Simulation summary

Co4Ni3 (Immm)
functional: MEAM (force field)
conventional cell volume (14 atoms): 154.4 Å³

Hg5Se5SnTe (P3m1)
functional: DFT (PBEsol)
conventional cell volume: 287.8 Å³
number of atoms in the cell: 12
volume per atom: 23.99 Å³

FeCu2Co2Pt4 (Cm)
functional: PET-OMat-S (machine-learned potential)
conventional cell volume (Z = 2): 243.2 Å³
volume per atom: 13.51 Å³

Ce2In3Ge3 (Pmmm)
functional: r2SCAN meta-GGA
conventional cell volume: 185.2 Å³
number of atoms in the cell: 8

BaO6PdRh (P312)
functional: r2SCAN meta-GGA
conventional cell volume: 135.0 Å³
number of atoms in the cell: 9
volume per atom: 15.00 Å³

Mo (Pm-3n)
functional: DFT (PBEsol)
conventional cell volume (8 atoms): 124.7 Å³

MgVPBr (P4/mmm)
functional: DFT (PBE)
conventional cell volume: 76.62 Å³
number of formula units Z: 1

CsF2Tl (P4/mmm)
functional: DFT (PBEsol)
conventional cell volume: 95.12 Å³
number of formula units Z: 1

MoI2 (Cmce)
functional: BEEF-vdW
conventional cell volume: 2809 Å³
number of atoms in the cell: 72

GeTaTi (I4/mmm)
functional: HSE06 hybrid DFT
conventional cell volume: 203.2 Å³
number of atoms in the cell: 12

CrMnN4Sr3 (C2)
functional: r2SCAN+rVV10
conventional cell volume (Z = 4): 549.7 Å³

Au9Sr2Zn3 (C222)
functional: r2SCAN+rVV10
conventional cell volume (28 atoms): 532.0 Å³

CoFe (R-3m)
functional: HSE06 hybrid DFT
conventional cell volume (hexagonal axes, 6 atoms): 70.77 Å³

HfPtGe (P63mc)
functional: r2SCAN meta-GGA
conventional cell volume: 224.0 Å³
number of atoms in the cell: 12

Ta6BSi2 (P-62m)
functional: PET-OMat-S (machine-learned potential)
conventional cell volume: 139.7 Å³
number of atoms in the cell: 9

AsCa4OSb (I4mm)
functional: HSE06 hybrid DFT
conventional cell volume (14 atoms): 341.5 Å³

Ba2ULi2S5 (C2/m)
functional: PET-OMat-S+D3(BJ) (machine-learned potential)
conventional cell volume (20 atoms): 470.5 Å³

GaMg2 (P63/mmc)
functional: DFT (PBEsol)
conventional cell volume (6 atoms): 121.8 Å³

ScIr2As2 (Fmmm)
functional: DFT (PBEsol)
conventional cell volume (20 atoms): 338.9 Å³
volume per atom: 16.94 Å³

BaBiSn2 (R-3m)
functional: r2SCAN+rVV10
conventional cell volume (hexagonal axes): 1170 Å³
number of formula units Z: 9

GeSe3 (P21/m)
functional: r2SCAN+rVV10
conventional cell volume: 203.7 Å³
number of formula units Z: 2
volume per atom: 25.46 Å³

Li2RhAl (F-43m)
functional: DFT-LDA
conventional cell volume: 204.0 Å³
number of atoms in the cell: 16

CdHf10Zn (I4/mmm)
functional: r2SCAN+SOC
conventional cell volume (24 atoms): 515.5 Å³
volume per atom: 21.48 Å³

Au5Ta (C2/m)
functional: PET-MAD-S 1.6 (machine-learned potential)
conventional cell volume (Z = 2): 212.6 Å³